According to HSE, the neutral Ge self-interstitial in Ti4GeC2P in P-6m2 (supercell of 32 atoms) has an average DOS within approximately ±0.4 eV of the Fermi level of 0.324 states/eV per atom.
At the r²SCAN level, ZrIrPtZn intermetallic in I-4m2 shows a formation energy of -0.86 eV atom⁻¹.